DFT results

We ran vdW-DF-cx on rock-salt HfN (Fm-3m) and found that its unit cell volume (8 atoms) is 92.30 Å³.
We ran r2SCAN on NbW6Al (P4/mmm) and found that its unit-cell volume (8 atoms) is 128.3 Å³.
When TaMoN (P4/nmm) is calculated with PBEsol, the volume of the conventional unit cell (6 atoms) is 72.99 Å³.
We ran r²SCAN+rVV10 on C12H14ClN3 (P-1) and found that its cell volume (60 atoms) is 553.8 Å³ and its volume per atom is 9.230 Å³.
We ran r2SCAN on Br4Hf3S2Te2 (P2/m) and found that its cell volume V (11 atoms) is 339.4 Å³.
We ran r2SCAN on HgMgSeTe (P3m1) and found that its unit cell volume (8 atoms) is 250.7 Å³.
When AlBN2 (P3m1) is calculated with rev-vdW-DF2, the conventional cell volume (Z = 2) is 63.59 Å³.
We ran PBEsol on BiSc5Se4 (Immm) and found that its volume of the unit cell (20 atoms) is 418.9 Å³.
We ran PBE+U on CdMn2SiO5 (P4/nmm) and found that its volume of the conventional unit cell is 225.0 Å³, its number of formula units Z is 2 and its volume per atom is 12.50 Å³.
We ran PET-OMat-S (machine-learned potential) on L10 PdPt (P4/mmm) and found that its cell volume (Z = 1) is 30.77 Å³ and its volume per atom is 15.39 Å³.
When FeIr5 (Cmmm) is calculated with r2SCAN, the unit cell volume (Z = 2) is 167.0 Å³.
We ran MS-B86bl on La2PtZnN (P4/mmm) and found that its volume of the unit cell is 103.3 Å³ and its number of formula units Z is 1.
When CrPd3Au (C2/c) is calculated with PBEsol (remark: not the ground state), the cell volume V (Z = 4) is 296.7 Å³.
When Ru2TiGe (Fm-3m) is calculated with PBE, the unit cell volume is 224.8 Å³ and the number of atoms in the cell is 16.
When alpha-calcium is calculated with BLYP, the unit cell volume (4 atoms) is 169.9 Å³.
We ran r2SCAN on ScFeOs (Imma) and found that its cell volume V (Z = 4) is 188.3 Å³.